We ran LDA (VWN) on L12-ordered CoPd3 and found that its total spin moment is 3.09 μB per formula unit.
We ran PBE on VCoB8 in P21212 and found that its magnetic moment is 0.00 μB/formula unit.
We ran r²SCAN on CaSc2O4 in Fd-3m and found that its magnetic moment is 0.00 μB/formula unit.
When NbGa2 in I41/amd is calculated with r²SCAN, the total spin moment is 0.00 μB per formula unit.
We ran r2SCAN+rVV10 on cubic CoZrF6 in Fm-3m (remark: other calculations of this phase find no net moment) and found that its total magnetic moment per formula unit is 3.00 μB.
When PdPt5Fe2 in I4/mmm is calculated with r²SCAN (remark: not the ground state), the net magnetic moment is 9.43 μB per formula unit.
When KPbPS4 in Pnma is calculated with r2SCAN+rVV10, the net magnetic moment is 0.00 μB per formula unit.
When CsCu3TiSe4 in P21/m is calculated with r2SCAN+rVV10, the total magnetic moment is 0.00 μB per formula unit.
We ran r2SCAN+U on CuVO2 in C2/m (remark: the magnetic order is undecided) and found that its total magnetic moment is 0.00 μB per formula unit.
When CrPd12 in Im-3 is calculated with PBEsol+SOC (remark: not the ground state), the total magnetic moment per formula unit is 0.79 μB.
We ran r²SCAN on Zn2NBr in Pna21 and found that its M_tot is 0.00 μB per formula unit.
We ran r²SCAN on gamma-Mg2GeO4 and found that its net magnetic moment is 0.00 μB/formula unit.
When ZnVO3 in C2/c is calculated with r2SCAN+U (remark: the magnetic order is undecided), the net moment is 1.0 μB/formula unit.
We ran r2SCAN+rVV10 on Cd13In2Se16 in I-42m and found that its total magnetic moment is 0.00 μB per formula unit.
We ran HSE06 on Rb2CuFeCl6 in I4/mmm and found that its total magnetic moment per formula unit is 0.00 μB.
When CuBi in P21/c is calculated with LDA, the net moment is 0.00 μB/formula unit.
We ran r²SCAN on ZrPd4Cd3 in Im-3m and found that its net magnetic moment is 0.00 μB per formula unit.
We ran LDA on MnCo2Pt in Pmm2 (remark: another spin order may be lower) and found that its total spin moment is 6.01 μB per formula unit.
When ScMnAsO in P4/nmm is calculated with HISS (remark: other calculations of this phase find no net moment), the net magnetic moment is 4.73 μB/formula unit.
We ran r2SCAN+rVV10 on Ba2Cu in P63/mmc and found that its magnetic moment is 0.47 μB per formula unit.
When HfRuTi2O8 in C2/m is calculated with WC (remark: another spin order may be lower), the total magnetic moment per formula unit is 2.00 μB.
When La2Co2P2N in C2/m is calculated with r²SCAN, the magnetic moment is 2.69 μB/formula unit.
When Co2PdAu6 in C2/m is calculated with r²SCAN (remark: another spin order may be lower), the net magnetic moment is 4.18 μB/formula unit.
We ran PBE+U on Ba5Mn5O14 in P-3m1 (remark: another spin order may be lower) and found that its magnetic moment is 16.99 μB/formula unit.
When AlB2-type CrB2 in P6/mmm is calculated with HSE06 (remark: other calculations of this phase find no net moment), the magnetic moment is 2.31 μB/formula unit.
When Zr2Be3Si in Pmmn is calculated with r²SCAN, the net magnetic moment is 0.00 μB/formula unit.
When Sc3Cu2Ga in P4/mmm is calculated with r²SCAN, the M_tot is 0.00 μB per formula unit.
We ran r2SCAN+rVV10 on Ag2Be2SnS5 in Cc and found that its net magnetic moment is 0.00 μB per formula unit.
When Ti7Ni3 in P4/mmm is calculated with r²SCAN, the total magnetic moment is 0.00 μB/formula unit.
When BaNiN in Cmcm is calculated with r²SCAN, the total spin moment per formula unit is 0.00 μB.
When SrCaAu2P2 in P63/mmc is calculated with r²SCAN, the magnetic moment is 0.00 μB/formula unit.
We ran r2SCAN+rVV10 on CsP2ON3 in Imma and found that its magnetic moment is 0.00 μB per formula unit.